Calculated properties

SevenNet-0 (machine-learned potential) gives ZrRu2Zn (P4/mmm, No. 123) a unit-cell volume of 63.60 Å³, a number of atoms in the cell of 4 and a volume per atom of 15.90 Å³.